First-principles data

compound	symmetry	system	method	remark	result
Y2ZnIn2	C2/m	-	DFT-r2SCAN	-	number of 5p electrons per indium atom in filled states 2.7; In 5p-band center vs. EF (occupied states) -2.13 eV
Ruddlesden-Popper Ba2SnO4	I4/mmm	+1.5% shear strain between [001] and [100]	rigid-ion Morse (force field)	-	strain energy 0.351 meV per atom; shear stress τ 0.458 GPa
Fm-3m TiN (100)/Fm-3m Ca (100) stack, lattice match 2	-	-	r2SCAN+rVV10	-	ideal work of separation (W_sep) 1.14 J/m²; closest atomic contact across the interface 2.42 angstrom; CPD 0.0361 eV
kappa-alumina	-	nitrogen-on-oxygen substitution, on the 4a site, fractional coordinates 0.02, 0.82, 0.13	DFT-HSE06	further charges may be stable	acceptor level (0/-) above Ev 1.98 eV; acceptor level (0/-) below Ec 5.01 eV
PbHgSe2	R3m	-	rVV10	-	E_f -0.1 eV per atom
NaP5	Pnma	-	DFT-r2SCAN	-	energy above the convex hull 10 meV per atom; energy of cohesion 3.25 eV per atom; volumetric mass density 2.33 g/cm³
Fr2Ga2P2O	C2/m	-	DFT-PBEsol	-	hole effective mass (harmonic mean over directions) 1.805 m_0; Voigt–Reuss–Hill shear modulus 22.03 GPa; E_VRH 53.86 GPa; Poisson's ratio νH in the Hill approximation 0.222; longitudinal wave velocity of the polycrystalline aggregate 3.137 km/s
Y4PdIn3	P4/mmm	-	DFT-r2SCAN	-	reflectance at a wavelength of 450 nm 56 %; reflectance at a wavelength of 550 nm 53 %; reflectance at a wavelength of 633 nm 51 %; reflectance at a wavelength of 650 nm 51 %